Calculated properties

Formula; Symmetry; Theory; Result
Ga2TiV2; P4/mbm, tetragonal; DFT (r2SCAN); unit-cell volume (10 atoms) 151.0 Å³
MgAl2S4; I-4; DFT (r2SCAN); "unit-cell volume 310.1 Å³; number of formula units Z 2; volume per atom 22.15 Å³"
SbScTe3; R-3, rhombohedral; r2SCAN+D4; "unit-cell volume (hexagonal axes) 981.3 Å³; number of formula units Z 6"
Pb2SSe2Sn; Fmm2, orthorhombic; SevenNet-0 (machine-learned potential); "unit-cell volume 681.5 Å³; number of atoms in the cell 24"
Mn4Pr3Sn4; Immm, orthorhombic; DFT (r2SCAN); "unit-cell volume 531.1 Å³; number of atoms in the cell 22; volume per atom 24.14 Å³"
W2MoGe2Si4; Fmm2; DFT (r2SCAN); "unit-cell volume 502.6 Å³; number of formula units Z 4"
HfN2Nb; P4/mmm, tetragonal; DFT-PBEsol; "unit-cell volume 43.74 Å³; number of atoms in the cell 4"
Am6MnS14Si2; P3, trigonal; DFT (r2SCAN); "unit-cell volume 503.7 Å³; number of atoms in the cell 23; volume per atom 21.90 Å³"